Computed values

| crystal | space group | functional | magnetic moment per formula unit [μB] |
|---|---|---|---|
| orthorhombic BaMn3O4 | Pmn2_1, no. 31 | PBE+U | 5.00 |